Q: What does DFT (r2SCAN) give for Sc8CTe4Se3 [R-3m]?
A: The stiffness matrix element C11 is 147 GPa, the stiffness matrix element C12 is 39.7 GPa, the stiffness matrix element C13 is 51.8 GPa, the stiffness matrix element C33 is 144 GPa, the stiffness matrix element C44 is 56.4 GPa and the stiffness matrix element C14 is -12.3 GPa.

Task: estimate the GW (G₀W₀@HSE06) result for wurtzite MgTe [P63mc].
Answer: theoretical minimum vertical band gap 4.156 eV
When it is measured, the band gap is 3.49 eV (β, wurtzite, direct).

Task: estimate the r2SCAN+U+rVV10 result for NH4CoBr3 [P-1].
Answer: total magnetic moment per atom 0.00 Bohr magnetons per atom

Task: estimate the DFT (r2SCAN) result for a (101) surface slab of ZrRh5Al4 (around 9 Å in thickness, indices relative to the ordered structure's axes, outermost Al exchanged for Ga).
Answer: electronic DOS in a window of about ±0.2 eV centered on the Fermi energy 0.405 states/eV per atom